1. In₅GaSb₅As [P3m1]: LAK unit cell volume 422.1 Å³, number of formula units Z 1
2. Fe₇Si₄ [P6̄m2]: PET-OMat-S (machine-learned potential) unit cell volume (11 atoms) 130.3 Å³
3. HfRuGe [P6̄m2]: AM05 unit cell volume 48.44 Å³, number of atoms in the cell 3
4. Y₃ScS₄ [Pm3̄m]: PET-OMAD-S (machine-learned potential) unit-cell volume (8 atoms) 157.0 Å³
5. Cs4TeSe [P4/mmm]: PBEsol+D3(BJ)-ATM unit cell volume (6 atoms) 293.2 Å³, volume per atom 48.87 Å³
6. TaVSe3 [C2/m]: r²SCAN+rVV10 unit cell volume 420.4 Å³, number of atoms in the cell 20
7. SnO2 [C2221]: PET-OMat-S (machine-learned potential) unit cell volume (24 atoms) 557.6 Å³
8. LiMnO₂ [P2/c]: PET-OMat-S (machine-learned potential) conventional cell volume 77.29 Å³, number of atoms in the cell 8, volume per atom 9.662 Å³
9. Ca₃Pd₂Au [Cmmm]: PET-OMat-S (machine-learned potential) unit cell volume (12 atoms) 275.0 Å³
10. MoNbSe₄ [P6̄m2]: PBE+D3(BJ) unit cell volume 122.4 Å³, number of formula units Z 1, volume per atom 20.39 Å³
11. Na₂In₂SiS₆ [Cc]: r²SCAN+rVV10 cell volume 1079 Å³, number of formula units Z 4, volume per atom 24.53 Å³
12. Zr₂Ta₃Ge₄ [P2₁/c]: MACE-MPA-0 (machine-learned potential) unit cell volume (Z = 2) 320.1 Å³
13. α-quartz SiO₂: DFT (PBEsol) unit-cell volume 115.4 Å³, number of atoms in the cell 9
14. Li2SiN2 [I4/mmm]: PET-OMat-S (machine-learned potential) cell volume V 141.4 Å³, number of atoms in the cell 10, volume per atom 14.14 Å³
15. Cu₃Nb₂O₈ [P1̄]: r²SCAN+U cell volume V 149.8 Å³, number of atoms in the cell 13
16. YNbO4 [P-4m2]: MACE-MPA-0 (machine-learned potential) cell volume 70.75 Å³, number of atoms in the cell 6
17. W₂N [P6₃/mmc]: r2SCAN meta-GGA unit cell volume (Z = 2) 72.66 Å³, volume per atom 12.11 Å³
18. Ti₃TaIr₂ [Cmmm]: r²SCAN+rVV10+SOC conventional cell volume (Z = 2) 183.0 Å³
19. Fe3S4 [P63/m]: r2SCAN meta-GGA cell volume 248.7 Å³, number of atoms in the cell 14, volume per atom 17.76 Å³
20. W₂GeSiO₈ [P3m1]: MACE-MPA-0 (machine-learned potential) volume of the unit cell (12 atoms) 277.0 Å³
21. KNO₂ [Cm]: MACE-MPA-0 (machine-learned potential) cell volume 157.1 Å³, number of atoms in the cell 8, volume per atom 19.64 Å³
22. MgAu₂SnSSe₃ [Cm]: PET-OMat-S (machine-learned potential) unit cell volume 428.2 Å³, number of atoms in the cell 16, volume per atom 26.76 Å³
23. K2Sr(CO3)2 [R-3m]: r²SCAN+rVV10 conventional cell volume (hexagonal axes, Z = 3) 481.8 Å³
24. Sr₂FeWSe₆ [Fm3̄m]: r2SCAN meta-GGA cell volume 1002 Å³, number of atoms in the cell 40, volume per atom 25.04 Å³